Simulation summary

Li$_{14}$Tc$_2$N$_9$ [P$\bar{3}$, trigonal] by r2SCAN meta-GGA → hull distance 0.0 meV/atom, atomization energy per atom 3.76 eV atom⁻¹, density of states at the Fermi level 0.27 per eV per atom, bare Sommerfeld coefficient 16.0 mJ/(mol K²), crystallographic density D$_x$ 2.76 g/cm^3